{"compound": "Sc2Mg2CuAuZn2", "space_group": "P-4m2", "method": "r2SCAN", "bulk modulus [GPa]": 85}
{"compound": "BaAu2SnS4", "space_group": "C2221", "method": "r2SCAN+rVV10", "bulk modulus [GPa]": 38}